Compound, Symmetry, Case, Functional, Remark, Result
AlN, -, O_N–Zn_Al pair, r²SCAN, -, (+1/0) thermodynamic transition level above the valence band edge -0.08 eV
quartz (O2Si), "P3_221, #154", Ge_Si center, HSE, -, (0/-1) thermodynamic transition level above the valence band edge 7.20 eV; (0/-1) thermodynamic transition level below the conduction band edge 0.58 eV
sulvanite Cu3NbS4, "P-43m, #215", N_S center, HSE, -, (0/-1) thermodynamic transition level above the valence band edge 0.72 eV; (0/-1) thermodynamic transition level below the conduction band edge 1.91 eV
La4Al2O9, P21/c, "La vacancy, site 4e at 0.17 0.63 0.57", r2SCAN with HSE06 band edges, further charges may be stable, (+2/+1) thermodynamic transition level above the valence band edge 1.20 eV; (+2/+1) thermodynamic transition level below the conduction band edge 4.52 eV; (+1/0) thermodynamic transition level above the valence band edge 1.31 eV; (+1/0) thermodynamic transition level below the conduction band edge 4.41 eV
Er2Ge2O7, "P4_12_12, #92", H_i center, DD-RSH-CAM, 4f levels left out, (+1/-1) thermodynamic transition level above the valence band edge 5.77 eV; (+1/-1) thermodynamic transition level below the conduction band edge 1.78 eV
O8SnSrV2, "C2/c, #15", Va_V center, r2SCAN with HSE06 band edges, -, (+3/+2) thermodynamic transition level above the valence band edge 0.13 eV; (+3/+2) thermodynamic transition level below the conduction band edge 4.72 eV; (+2/+1) thermodynamic transition level above the valence band edge 1.55 eV; (+2/+1) thermodynamic transition level below the conduction band edge 3.30 eV; (+1/0) thermodynamic transition level above the valence band edge 2.66 eV; (+1/0) thermodynamic transition level below the conduction band edge 2.20 eV
AlF3, Cmcm, interstitial Al, r2SCAN with HSE06 band edges, -, (+3/+1) thermodynamic transition level above the valence band edge 4.49 eV; (+3/+1) thermodynamic transition level below the conduction band edge 5.77 eV; (+1/0) thermodynamic transition level above the valence band edge 8.49 eV; (+1/0) thermodynamic transition level below the conduction band edge 1.77 eV
MgMoO6Sr2, "I4/m, #87", Vac_Mo center, HSE, further charges may be stable, (+4/+3) thermodynamic transition level above the valence band edge 0.27 eV; (+4/+3) thermodynamic transition level below the conduction band edge 3.28 eV; (+3/+2) thermodynamic transition level above the valence band edge 0.84 eV; (+3/+2) thermodynamic transition level below the conduction band edge 2.70 eV; (+2/-2) thermodynamic transition level above the valence band edge 2.18 eV; (+2/-2) thermodynamic transition level below the conduction band edge 1.37 eV
Al2Cu3GaSe6, "C2, #5", "Si_Al center, Wyckoff site 2a, x = 0, y = 0.5, z = 0", r2SCAN with HSE06 band edges, further charges may be stable, (+1/-1) thermodynamic transition level above the valence band edge 1.74 eV; (+1/-1) thermodynamic transition level below the conduction band edge 0.17 eV
triclinic CaO5Si2, -, "P_Si center, 2i Wyckoff site with reduced coordinates (0.37, 0.3, 0.93)", r2SCAN with HSE06 band edges, -, (+1/-1) thermodynamic transition level above the valence band edge 5.29 eV; (+1/-1) thermodynamic transition level below the conduction band edge 1.65 eV
2H-S2W, -, Na_W center, r2SCAN+rVV10 with HSE06 band edges, further charges may be stable, (0/-1) thermodynamic transition level above the valence band edge 0.26 eV; (-1/-2) thermodynamic transition level above the valence band edge 0.97 eV; (-1/-2) thermodynamic transition level below the conduction band edge 0.61 eV; (-2/-3) thermodynamic transition level above the valence band edge 1.53 eV; (-2/-3) thermodynamic transition level below the conduction band edge 0.04 eV
MoO6Sr2Zn, "I4/m, #87", "Vac_O center, site multiplicity 8, Wyckoff letter h, frac. coords 0.22 0.3 0", r2SCAN with HSE06 band edges, further charges may be stable, (+2/+1) thermodynamic transition level above the valence band edge 2.75 eV; (+2/+1) thermodynamic transition level below the conduction band edge 0.89 eV
θ-Al2O3, -, F_O–Ga_Al pair, PBE0, -, (+1/-1) thermodynamic transition level above the valence band edge 5.58 eV
BiNbO4, "P-1, #2", H_i center, r2SCAN with HSE06 band edges, further charges may be stable, (+1/-1) thermodynamic transition level above the valence band edge 3.20 eV; (+1/-1) thermodynamic transition level below the conduction band edge 0.65 eV
ordered Mg0.125Cd0.875O, "P3m1, #156", H_i center, DD-RSH-CAM, -, (+1/0) thermodynamic transition level above the valence band edge 2.19 eV; (+1/0) thermodynamic transition level below the conduction band edge 0.02 eV
monoclinic HfO2, "P2_1/c, #14", Mg_i center, DD-RSH-CAM, further charges may be stable, (+2/+1) thermodynamic transition level above the valence band edge 5.82 eV; (+2/+1) thermodynamic transition level below the conduction band edge 1.04 eV; (+1/0) thermodynamic transition level above the valence band edge 5.84 eV; (+1/0) thermodynamic transition level below the conduction band edge 1.02 eV